With r2SCAN, we obtain for Sc₃ZnAl₂ in P4/mmm (-1.5% biaxial strain in the (110) plane) a calculated band-gap energy of 0.00 eV.